DFT results

- WCoB (No. 62): r2SCAN mean Bader basin volume V<sub>Bader</sub> of W 12.5 Å3, mean Bader basin volume V<sub>Bader</sub> of Co 9.6 Å3, mean Bader basin volume V<sub>Bader</sub> of B 8.2 Å3
- W3MoSe8 (P-6m2), (0001) surface, ending in Se over Mo, from the bulk band edges: r2SCAN+rVV10 valence band maximum below the vacuum level 5.09 eV
- MgHfAs<sub>2</sub>(10-10) slab (No. 166), slab thickness = 5.5 Å: HSE06 (remark: doubtful: the k-mesh, or the interpolation on it, may be too coarse) computed bandgap 0.54 eV
- Nb<sub>3</sub>Si(100) on an In<sub>2</sub>O<sub>3</sub>(100) substrate: r2SCAN+rVV10 shortest interfacial contact distance 1.71 Å
- Pu<sub>6</sub>VO<sub>12</sub> (No. 2): r2SCAN+U oxygen 2p occupation number per atom 4.7, mean energy of the filled oxygen 2p states measured from the Fermi level -4.44 eV
- Pb<sub>3</sub>Sn<sub>2</sub>Se<sub>2</sub>Te<sub>3</sub> (No. 12): PET-OMat-S (machine-learned potential) (remark: without LO-TO splitting) highest optical phonon frequency at Γ 117 1/cm
- AgBiCuF<sub>6</sub> (No. 15): r2SCAN magnetic moment per atom 0.00 μB/atom
- SrBiO2I (Cmcm): AMSET without the carriers' screening of phonons (r2SCAN's bands fitted to HSE06's, with spin-orbit coupling) ratio of POP to total scattering rate for electrons in the pristine crystal at T = 900 K 98 %, thermoelectric power factor (PF) anisotropy ratio, best/worst axis, with electron doping optimised for the best axis (AMSET, T = 900 K) 10.9, AMSET power factor at 900 K and optimal electron doping along the most favourable axis 8.8 μW/(cm K²), electrical conductivity σ calculated with AMSET for 10¹⁹ cm⁻³ electron doping at 900 K 4 S/cm, AMSET-calculated mobility at 900 K for an electron concentration of 10¹⁹ cm⁻³ 3 cm² V⁻¹ s⁻¹
- Pm-3m ScF3(100) on Pmc21 InGaN2(100) [wurtzite (11-20)]: r2SCAN+rVV10 with HSE06 band edges barrier height for holes going from ScF<sub>3</sub> to InGaN<sub>2</sub> -4.12 eV, barrier height for electrons going from InGaN<sub>2</sub> to ScF<sub>3</sub> 3.08 eV
- NaMg<sub>2</sub>AlSeS<sub>3</sub> (No. 8): PBEsol ΔH<sub>f</sub> -1.25 eV/atom
- NaGaOS (No. 26): r2SCAN E<sub>hull</sub> 0.0 meV/atom, cohesive energy (E<sub>coh</sub>) 4.04 eV/atom, mass per unit volume 3.21 g/cm3
- Li<sub>8</sub>PbO<sub>6</sub> (octalithium plumbate) (No. 148): r2SCAN bulk modulus 91 GPa
- K<sub>4</sub>Sr<sub>2</sub>TiP<sub>4</sub> (No. 9): r2SCAN r2SCAN band gap without spin-orbit coupling 1.72 eV
- CaAg2Ge2 (I4/mmm): r2SCAN magnetic moment per atom 0.00 μB/atom
- Ca<sub>3</sub>BN<sub>3</sub> (No. 123): derived from AMSET without the carriers' screening of phonons (r2SCAN's bands fitted to HSE06's, with spin-orbit coupling), and from the phonons' Boltzmann equation (r2SCAN) p-type zT_max at 900 K with κ<sub>lat</sub> extrapolated from 300 K 0.163
- NaLi<sub>2</sub>TlBr<sub>6</sub> (No. 146): r2SCAN+rVV10 volume per atom 26.4 A^3/atom